Simulation summary

## Zr₃InC₂ in No. 194, gap: HSE06
an index that was given by hand results
remark: with an index that was given by hand
reticle-induced offset in best focus between two pitches: 12.8 nm
layer thickness d (OD = 3, λ = 193 nm): 60 nm
photomask dense-line image contrast: 93.4 %
refractive index n of the film at 193 nm: 1.07
imaginary part of the film's refractive index at 193 nm: 1.88

## Sc₄ZnS₂ in No. 63, gap: HSE06
an index that was given by hand results
remark: with an index that was given by hand
reticle-induced offset in best focus between two pitches: 13.4 nm
layer thickness d (OD = 3, λ = 193 nm): 73 nm
photomask dense-line image contrast: 94.7 %
refractive index n of the film at 193 nm: 1.02
imaginary part of the film's refractive index at 193 nm: 1.54